First-principles data

We ran DFT (r2SCAN) on intermetallic HfCu₉In₂ [#166] and found that its perceptual lightness L* is 85, its CIE 1976 a* coordinate is 0.00, its CIELAB yellow-blue coordinate b* is 6 and its colour coordinate C* (CIELAB) is 6. When intermetallic Mg₃Zr₂In₃ [#47] is calculated with DFT (r2SCAN), the perceptual lightness L* is 77, the CIE 1976 a* coordinate is -1, the CIELAB yellow-blue coordinate b* is 4 and the colour coordinate C* (CIELAB) is 4.